According to r2SCAN+rVV10, K5Bi4 (space group C2/m) has a lowest of the three principal plasma energies of 0.52 eV, a solar absorptance αs (flat surface) of 72 %, a quasi-static Q_LSPR (−ε1/ε2) at 555 nm of 0.00, a R at 555 nm of 27 %, a luminous transmittance in daylight (10 nm film) of 51 % and a variation of reflectance R with polarisation at 555 nm of 28 points.
According to r²SCAN, KAlC (space group P63/mmc) has a density of 2.37 g cm⁻³ and a cohesive energy per atom of 3.79 eV per atom.
At the optB88-vdW level, TiAlCu2 (space group P4mm) shows a formation enthalpy of -0.20 eV per atom.
At the a learned potential, on a structure that the potential relaxed and DFT didn't level, Cs2IOF5 (space group Cm) shows a mean atomic volume of the structure optimised with a machine-learned potential and not with DFT of 19.23 Å3/atom, an energy of formation ΔEf from a machine-learned interatomic potential at the geometry optimized with that potential rather than DFT of -2.066 eV per atom and a MLIP energy above competing phases (MLIP-relaxed structure, no DFT relaxation) of -3 meV per atom.